First-principles data

formula, symmetry, theory, result
SrPt3Ga4, #123, DFT (LDA), unit-cell volume (Z = 1) 146.8 Å³
Mg3PbSe, #166, r2SCAN+rVV10, unit-cell volume (hexagonal axes) 387.9 Å³; number of atoms in the cell 15; volume per atom 25.86 Å³
RbBiSb, #12, DFT (r2SCAN), volume of the conventional unit cell 518.6 Å³; number of formula units Z 4
GaAlBAs3, #8, r2SCAN+rVV10, conventional cell volume (12 atoms) 232.3 Å³
NbMo3S7Se, #156, r2SCAN+D3(BJ), conventional cell volume 222.8 Å³; number of formula units Z 1
Li3Ni2Sc3O8, #22, r2SCAN+U, unit-cell volume 624.6 Å³; number of formula units Z 4; volume per atom 9.760 Å³
Co2PdPtCu4, #99, EAM (force field), cell volume 98.97 Å³; number of atoms in the cell 8
SnSi3Ge4, #215, PET-OMat-S (machine-learned potential), cell volume V (8 atoms) 189.8 Å³
PdCuSb4, #123, DFT (PBEsol), unit cell volume (Z = 1) 139.0 Å³; volume per atom 23.17 Å³
α-Ta, -, DFT (r2SCAN), unit cell volume 36.30 Å³; number of atoms in the cell 2
MgSiO3, #12, rigid-ion Morse (force field), volume of the conventional unit cell 203.1 Å³; number of formula units Z 4; volume per atom 10.15 Å³
Zn2MgO3, #164, rigid-ion Morse (force field), conventional cell volume 55.24 Å³; number of atoms in the cell 6; volume per atom 9.207 Å³
TaTiSi2, #166, PET-OMat-S (machine-learned potential), unit cell volume (hexagonal axes) 201.2 Å³; number of formula units Z 3
Ca2BiO2(AsO4), Cmc21, DFT (r2SCAN), unit cell volume (40 atoms) 587.2 Å³
ThCdNAs, R-3m, DFT (PBEsol), conventional cell volume (hexagonal axes) 485.8 Å³; number of atoms in the cell 24; volume per atom 20.24 Å³
FeCo4Pd2Pt3, #25, DFT (PBEsol), volume of the conventional unit cell 129.2 Å³; number of atoms in the cell 10
orthorhombic KNbO3, -, r2SCAN+rVV10, cell volume V (Z = 2) 128.6 Å³
ZrVAg, #129, DFT (r2SCAN), volume of the unit cell (Z = 2) 106.9 Å³
WMoS3Se, P3m1, PBE+D3(BJ), conventional cell volume 214.7 Å³; number of formula units Z 2
NaScTi2O6, #146, DFT (PBEsol), "unit cell volume (hexagonal axes, 30 atoms) 325.4 Å³; volume per atom 10.85 Å³"
A15 Cr3Rh, Pm-3n, PET-OMat-S (machine-learned potential), volume of the unit cell (8 atoms) 99.08 Å³
In3SeF7, #156, r2SCAN+rVV10, conventional cell volume (Z = 1) 228.1 Å³
hcp Kr, #194, HSE06+D3, unit cell volume 115.1 Å³; number of atoms in the cell 2
BaMnRhAs2, #119, DFT (r2SCAN), unit cell volume (Z = 2) 218.1 Å³
Lu2Cr2O7, I41/amd, PBE+U, volume of the unit cell 487.5 Å³; number of formula units Z 4
Sc2NiAl8, #123, optPBE-vdW, cell volume 184.9 Å³; number of formula units Z 1
Ta2O5, #65, CHGNet 0.3.0 (machine-learned potential), volume of the unit cell (Z = 2) 198.0 Å³
NiAu4, #87, EAM (force field), cell volume V 158.9 Å³; number of formula units Z 2
In2PbBr6, #146, HSE06+D3, "cell volume V (hexagonal axes, Z = 3) 1049 Å³"
MgZnSc3SbS8, Pmm2, hybrid DFT (HSE06), conventional cell volume 611.8 Å³; number of formula units Z 2; volume per atom 21.85 Å³
AlB2-type TaB2, -, PET-MAD-S 1.6 (machine-learned potential), conventional cell volume (3 atoms) 27.37 Å³
Gd2Pd7Si3, P6/mmm, PBE+U, cell volume (24 atoms) 422.2 Å³